At the HSE level, rhombohedral AuAgF6 [#148] shows a calculated minimum vertical gap between the valence and conduction bands of 1.73 eV, a calculated fundamental gap including spin–orbit effects of 1.39 eV and a calculated SOC-corrected minimum direct gap of 1.74 eV. According to HSE, monoclinic LiK2BO3 [#5] has a calculated minimum vertical gap between the valence and conduction bands of 5.54 eV and a calculated fundamental gap including spin–orbit effects of 5.52 eV. According to HSE, orthorhombic GaLi3Cs2O4 [#72] has a calculated minimum vertical gap between the valence and conduction bands of 5.54 eV. According to HSE, triclinic Na2C6O4Br2·4H2O [#2] has a calculated minimum vertical gap between the valence and conduction bands of 2.36 eV and a calculated fundamental gap including spin–orbit effects of 2.33 eV. At the HSE level, monoclinic PaMg3Li2Se6 [#12] shows a calculated minimum vertical gap between the valence and conduction bands of 2.68 eV. At the HSE level, hexagonal NiKCl3 [#194] shows a calculated minimum vertical gap between the valence and conduction bands of 4.41 eV. According to HSE, orthorhombic Zn2HgTe3 [#44] has a calculated minimum vertical gap between the valence and conduction bands of 1.38 eV and a calculated fundamental gap including spin–orbit effects of 1.10 eV. According to HSE, PrSBr [P21/c] (remark: 4f levels left out) has a calculated minimum vertical gap between the valence and conduction bands of 3.57 eV.